DFT results

HSE06 gives chalcopyrite ZnSiP2 in #122 ((110) in-plane biaxial strain of -1.6%) a cell volume per atom of 18.7 A^3/atom.

MACE-MPA-0 (machine-learned potential) gives trigonal MgCd2Zn3O6 in #156 a cell volume per atom of 13.8 A^3/atom.

r2SCAN gives hexagonal SrMoN2 in #194 a cell volume per atom of 12.3 A^3/atom.

r2SCAN+rVV10 gives rhombohedral K3U3VSe8 in #166 a cell volume per atom of 30.0 A^3/atom.